First-principles data

We ran PBEsol on ScCdInO4 [R3m] and found that its unit-cell volume (hexagonal axes, Z = 3) is 286.0 Å³. We ran r²SCAN on Ag4Ca5Pt [P4/mmm, No. 123] and found that its unit-cell volume is 240.3 Å³ and its number of formula units Z is 1. When C4N4S3 [Pbcn, No. 60] is calculated with r2SCAN+rVV10, the unit-cell volume is 678.5 Å³ and the number of atoms in the cell is 44. When Hf3WO8 [Cmmm] is calculated with PET-OMat-S (machine-learned potential), the unit-cell volume is 303.6 Å³, the number of formula units Z is 2 and the volume per atom is 12.65 Å³. We ran r²SCAN on AlLaO6SrTi [P4bm, No. 100] and found that its unit-cell volume is 228.0 Å³ and its number of atoms in the cell is 20. We ran r²SCAN on Al2Ca3O12Te2 [I41/acd, No. 142] and found that its unit-cell volume (Z = 8) is 1926 Å³. We ran SevenNet-l3i5 (machine-learned potential) on Ta3Mo3C2N [P3] and found that its unit-cell volume (Z = 1) is 118.6 Å³ and its volume per atom is 13.18 Å³. When AlFeNi4 [C2/m, No. 12] is calculated with MACE-MPA-0 (machine-learned potential), the unit-cell volume (Z = 2) is 138.0 Å³ and the volume per atom is 11.50 Å³. We ran GFN1-xTB (tight binding) on MoSeS [P-6m2] (remark: doubtful: it relaxed to a cell whose proportions differ from the given one's by over 8%) and found that its unit-cell volume is 228.7 Å³ and its number of formula units Z is 4. When B2Ni5Y [Immm, No. 71] is calculated with r²SCAN, the unit-cell volume (16 atoms) is 176.3 Å³. When CsN4O2Zr5 [P-3m1, No. 164] is calculated with r²SCAN, the unit-cell volume is 162.2 Å³, the number of formula units Z is 1 and the volume per atom is 13.52 Å³. When CuGaSSe [P4/mmm, No. 123] is calculated with SevenNet-0 (machine-learned potential), the unit-cell volume (Z = 1) is 70.58 Å³.